CuTi8Sn7F48 (space group P4/mmm, tetragonal) by r2SCAN meta-GGA => magnetic moment per formula unit 0.00 μB
CoRu (space group P6_3/mmc, hexagonal) by DFT (PBEsol) (remark: other calculations of this phase find no net moment) => net magnetic moment 1.20 μB per formula unit
Ag3Fe(AsO4)2 (space group C2/m) by r2SCAN+U => magnetic moment 0.00 μB per formula unit
Cr3Co (space group Pm-3n) by r2SCAN+SOC => magnetic moment 2.58 μB/formula unit
K2PtBr6 (space group P2_1/c, monoclinic) by r2SCAN+D3 => total spin moment per formula unit 0.00 μB
CdAsP (space group P4_122, tetragonal) by r2SCAN+rVV10 => magnetic moment per formula unit 0.00 μB
BrCl (space group Aem2) by r2SCAN meta-GGA => total spin moment per formula unit 0.00 μB
NaLi3Mn2Br4Cl4 (space group Pm) by HSE06 hybrid DFT (remark: another spin order may be lower) => total spin moment per formula unit 10.00 μB
BaSrCeO4 (space group Pmc2_1, orthorhombic) by r2SCAN meta-GGA => magnetic moment 0.00 μB per formula unit
LaPtIn (space group P-62m, hexagonal) by r2SCAN meta-GGA => net moment per formula unit 0.00 μB
HgInAlSe4 (space group I-4) by r2SCAN+rVV10 => net magnetisation per formula unit 0.00 Bohr magnetons
Ir3Ni2PtCu3 (space group P31m, trigonal) by DFT (PBEsol) (remark: another spin order may be lower) => net magnetisation per formula unit 1.72 Bohr magnetons